First-principles data

When FeTiO3 [P-1] (transition: Néel) is calculated with HSE06 fit to orders, the mean-field Néel temperature T_N from HSE06 energy mapping is 82 K, the HSE06 Weiss constant from a fit to ordered spin states is 49 K, the magnon bandwidth W from a fit to HSE06 energies of magnetic configurations is 19 meV and the magnon velocity from HSE06 energy mapping is 1.6 km s⁻¹. When FeTiO3 (ilmenite, R-3) is measured, the Curie-Weiss temperature is 17 K.